| Compound | Symmetry | Case | Theory | Result |
|---|---|---|---|---|
| CoBa$_{3}$Sb$_{2}$O$_{9}$ | #194 | at 300 kelvin | r2SCAN+U | third-order anharmonic force in classically sampled thermal configurations as a percent of the harmonic force 16; 4ph percentage of the scattering rate of heat-carrying modes 23; off-diagonal contribution to lattice thermal conductivity in percent 20 |
| cubic Laves phase Cr$_{2}$Nb | - | at 600 kelvin | DFT (r2SCAN) | third-order anharmonic force in classically sampled thermal configurations as a percent of the harmonic force 12; 4ph percentage of the scattering rate of heat-carrying modes 8; off-diagonal contribution to lattice thermal conductivity in percent 1 |
| Al$_{2}$Ca$_{3}$N$_{4}$ | #15 | at 300 kelvin | DFT (r2SCAN) | third-order anharmonic force in classically sampled thermal configurations as a percent of the harmonic force 14; 4ph percentage of the scattering rate of heat-carrying modes 9; off-diagonal contribution to lattice thermal conductivity in percent 10 |
| FeF$_{3}$ | #227 | at 300 kelvin | r2SCAN+U | third-order anharmonic force in classically sampled thermal configurations as a percent of the harmonic force 19; 4ph percentage of the scattering rate of heat-carrying modes 10; off-diagonal contribution to lattice thermal conductivity in percent 12 |
| TiHfBa$_{2}$N$_{4}$ | #99 | at 300 kelvin | DFT (r2SCAN) | third-order anharmonic force in classically sampled thermal configurations as a percent of the harmonic force 14; 4ph percentage of the scattering rate of heat-carrying modes 8; off-diagonal contribution to lattice thermal conductivity in percent 3 |
| Mn2VSe6 | C2/m | at 300 K | r2SCAN+rVV10 | third-order anharmonic force in classically sampled thermal configurations as a percent of the harmonic force 20; 4ph percentage of the scattering rate of heat-carrying modes 10; off-diagonal contribution to lattice thermal conductivity in percent 3 |
| Ni$_{2}$BiYO$_{6}$ | #146 | at 600 kelvin | r2SCAN+U | third-order anharmonic force in classically sampled thermal configurations as a percent of the harmonic force 22; 4ph percentage of the scattering rate of heat-carrying modes 6; off-diagonal contribution to lattice thermal conductivity in percent 10 |
| Zn$_{2}$CaTeO$_{6}$ | #146 | at 300 kelvin | DFT (r2SCAN) | third-order anharmonic force in classically sampled thermal configurations as a percent of the harmonic force 14; 4ph percentage of the scattering rate of heat-carrying modes 22; off-diagonal contribution to lattice thermal conductivity in percent 23 |
| AlGa$_{3}$Sb$_{4}$ | #215 | at 600 kelvin | r2SCAN+rVV10 | third-order anharmonic force in classically sampled thermal configurations as a percent of the harmonic force 24; 4ph percentage of the scattering rate of heat-carrying modes 35; off-diagonal contribution to lattice thermal conductivity in percent 1 |
| SrNa$_{2}$P$_{4}$O$_{12}$ | #125 | at 600 kelvin | DFT (r2SCAN) | third-order anharmonic force in classically sampled thermal configurations as a percent of the harmonic force 19; 4ph percentage of the scattering rate of heat-carrying modes 29; off-diagonal contribution to lattice thermal conductivity in percent 40 |
| Zn2MnO4 | P4322 | at 300 K | r2SCAN+U | third-order anharmonic force in classically sampled thermal configurations as a percent of the harmonic force 15; 4ph percentage of the scattering rate of heat-carrying modes 5; off-diagonal contribution to lattice thermal conductivity in percent 4 |
| ZrU$_{2}$S$_{5}$ | #62 | at 300 kelvin | DFT (r2SCAN) | third-order anharmonic force in classically sampled thermal configurations as a percent of the harmonic force 17; 4ph percentage of the scattering rate of heat-carrying modes 4; off-diagonal contribution to lattice thermal conductivity in percent 7 |
| AlMnSi | #107 | at 300 kelvin | DFT (r2SCAN) | third-order anharmonic force in classically sampled thermal configurations as a percent of the harmonic force 11; 4ph percentage of the scattering rate of heat-carrying modes 5; off-diagonal contribution to lattice thermal conductivity in percent 0.00 |
| Sn$_{2}$PtRuTa$_{2}$ | #122 | at 600 kelvin | DFT (r2SCAN) | third-order anharmonic force in classically sampled thermal configurations as a percent of the harmonic force 17; 4ph percentage of the scattering rate of heat-carrying modes 5; off-diagonal contribution to lattice thermal conductivity in percent 4 |
| Sn$_{2}$AgAs$_{3}$ | #9 | at 600 kelvin | r2SCAN+rVV10 | third-order anharmonic force in classically sampled thermal configurations as a percent of the harmonic force 28; 4ph percentage of the scattering rate of heat-carrying modes 34 |
| SnCrAgS$_{4}$ | #74 | at 300 kelvin | DFT (r2SCAN) | third-order anharmonic force in classically sampled thermal configurations as a percent of the harmonic force 18; 4ph percentage of the scattering rate of heat-carrying modes 9; off-diagonal contribution to lattice thermal conductivity in percent 4 |
| half-Heusler SnPdHf | - | at 300 kelvin | DFT (r2SCAN) | third-order anharmonic force in classically sampled thermal configurations as a percent of the harmonic force 14; 4ph percentage of the scattering rate of heat-carrying modes 4; off-diagonal contribution to lattice thermal conductivity in percent 0.00 |
| Ti$_{2}$Zn$_{2}$CaO$_{7}$ | #44 | at 300 kelvin | DFT (r2SCAN) | third-order anharmonic force in classically sampled thermal configurations as a percent of the harmonic force 16; 4ph percentage of the scattering rate of heat-carrying modes 6; off-diagonal contribution to lattice thermal conductivity in percent 9 |
| BaZnTe2O7 | Ama2 | at 300 K | DFT (r2SCAN) | third-order anharmonic force in classically sampled thermal configurations as a percent of the harmonic force 14; 4ph percentage of the scattering rate of heat-carrying modes 9; off-diagonal contribution to lattice thermal conductivity in percent 11 |
| CrCuBaSe$_{3}$ | #11 | at 300 kelvin | DFT (r2SCAN) | third-order anharmonic force in classically sampled thermal configurations as a percent of the harmonic force 20; 4ph percentage of the scattering rate of heat-carrying modes 7; off-diagonal contribution to lattice thermal conductivity in percent 6 |
| MoPt2-type Ni$_{2}$V | - | at 300 kelvin | DFT (r2SCAN) | third-order anharmonic force in classically sampled thermal configurations as a percent of the harmonic force 14; 4ph percentage of the scattering rate of heat-carrying modes 10; off-diagonal contribution to lattice thermal conductivity in percent 0.00 |
| Er$_{2}$SiO$_{4}$Se | #57 | at 300 kelvin | DFT (r2SCAN) | third-order anharmonic force in classically sampled thermal configurations as a percent of the harmonic force 14; 4ph percentage of the scattering rate of heat-carrying modes 5; off-diagonal contribution to lattice thermal conductivity in percent 10 |
| KErS2 | R-3m | at 600 K | r2SCAN+rVV10 | third-order anharmonic force in classically sampled thermal configurations as a percent of the harmonic force 28; 4ph percentage of the scattering rate of heat-carrying modes 13; off-diagonal contribution to lattice thermal conductivity in percent 4 |
| Ti$_{2}$ThO$_{6}$ | #12 | at 300 kelvin | DFT (r2SCAN) | third-order anharmonic force in classically sampled thermal configurations as a percent of the harmonic force 14; 4ph percentage of the scattering rate of heat-carrying modes 16; off-diagonal contribution to lattice thermal conductivity in percent 14 |